First-principles data

GeLi$_2$Se$_2$Te (Imm2, no. 44), -1.5% biaxial strain in the (001) plane
functional: PBEsol
min. optical phonon freq. at Γ (imag. as negative): 45.15 1/cm

HfZr$_2$ (P6/mmm, no. 191)
functional: rev-vdW-DF2
min. optical phonon freq. at Γ (imag. as negative): 89.94 1/cm

Ca2IrNi (R3m)
functional: HSE06+D3(BJ)
remark: doubtful: the run may have ended in a false, metastable or unconverged electronic or spin state
min. optical phonon freq. at Γ (imag. as negative): 15.17 1/cm

AuIn$_2$Pd (P4/mmm, no. 123), at 10 GPa
functional: HSE06
min. optical phonon freq. at Γ (imag. as negative): 72.97 1/cm

In$_2$PTi$_6$ (P-62m, no. 189)
functional: PBEsol
min. optical phonon freq. at Γ (imag. as negative): 108.4 1/cm
ρ$_{ab}$ (phonon-limited, 300 K): 107.9 μΩ-cm
ρ$_{ph}$(300 K) along c: 17.70 μΩ-cm
total EPC strength λ: 0.184
electronic MFP λ$_e$ (T = 300 K): 6.078 nm

Ti3AlB4 (Pmmm)
functional: PBEsol
min. optical phonon freq. at Γ (imag. as negative): 215.7 1/cm
total EPC strength λ: 0.268
electronic MFP λ$_e$ (T = 300 K): 8.678 nm

Al$_6$CuZn$_2$ (P-62m, no. 189)
functional: MACE-MPA-0 (machine-learned potential)
min. optical phonon freq. at Γ (imag. as negative): 68.83 1/cm

AuBa$_2$P$_2$Pd (P-6m2, no. 187), at 2 GPa
functional: r2SCAN
min. optical phonon freq. at Γ (imag. as negative): 64.76 1/cm

Nb$_5$Ti (C2/m, no. 12)
functional: HISS
min. optical phonon freq. at Γ (imag. as negative): 109.0 1/cm

HfSn2 (Cmcm), -2.25% biaxial strain in the (001) plane
functional: r2SCAN
min. optical phonon freq. at Γ (imag. as negative): 59.58 1/cm

BiF$_5$N$_2$ (Immm, no. 71)
functional: r²SCAN+D3(BJ)
min. optical phonon freq. at Γ (imag. as negative): 45.35 1/cm

O$_2$Sr (Cmcm, no. 63), +0.75% uniaxial strain along [001]
functional: r2SCAN
min. optical phonon freq. at Γ (imag. as negative): 92.71 1/cm
average high-frequency dielectric constant: 2.666
directionally averaged long-wavelength refractive index: 1.633

Mg3Sc2Rh (P4/mmm)
functional: MACE-MPA-0 (machine-learned potential)
min. optical phonon freq. at Γ (imag. as negative): 84.79 1/cm

HfMgN$_2$ (R-3m, no. 166), at 10 GPa
functional: r2SCAN
min. optical phonon freq. at Γ (imag. as negative): 184.3 1/cm

PtTa (P4/nmm, no. 129), -1.5% biaxial strain in the (100) plane
functional: EAM (force field)
min. optical phonon freq. at Γ (imag. as negative): 89.00 1/cm

CaK$_4$Se$_2$SnTe$_2$ (Pm, no. 6)
functional: PET-OMat-S+D3(BJ) (machine-learned potential)
min. optical phonon freq. at Γ (imag. as negative): 17.81 1/cm

CsLuS$_2$ (P6$_3$/mmc, no. 194)
functional: PET-OMat-S (machine-learned potential)
min. optical phonon freq. at Γ (imag. as negative): 32.10 1/cm

AgBaLaS$_3$ (Cmcm, no. 63), -3% uniaxial strain along [001]
functional: r2SCAN
min. optical phonon freq. at Γ (imag. as negative): 49.57 1/cm

Ba$_2$Br$_3$H$_3$O$_3$Sr (R3, no. 146), -1% uniaxial strain along [11-20]
functional: PBEsol
min. optical phonon freq. at Γ (imag. as negative): 36.77 1/cm
average high-frequency dielectric constant: 3.343
directionally averaged long-wavelength refractive index: 1.828

1T-HfSe$_2$ (P-3m1, no. 164), +2.4% shear strain between [1-100] and [11-20]
functional: rev-vdW-DF2
min. optical phonon freq. at Γ (imag. as negative): 91.43 1/cm
mean phonon thermal conductivity κ$_{ph}$ at a temperature of 300 K: 7.386 W/m·K
lattice thermal conductivity perpendicular to the c axis at 300 K: 9.969 W/m·K
c-axis component of the lattice thermal conductivity tensor at 300 K: 2.220 W/m·K
average lattice thermal conductivity of the isotopically pure crystal at 300 K: 7.461 W/m·K

NiW$_5$ (Cmmm, no. 65)
functional: EAM (force field)
min. optical phonon freq. at Γ (imag. as negative): 103.4 1/cm

FeSi-type AlPt, -1.6% biaxial strain in the (111) plane
functional: r2SCAN
min. optical phonon freq. at Γ (imag. as negative): 102.2 1/cm

Ag$_5$Al (P4/mmm, no. 123), at 3 GPa
functional: HSE06
min. optical phonon freq. at Γ (imag. as negative): 61.05 1/cm

Pt5IrSi3 (Amm2)
functional: PBEsol
min. optical phonon freq. at Γ (imag. as negative): 47.47 1/cm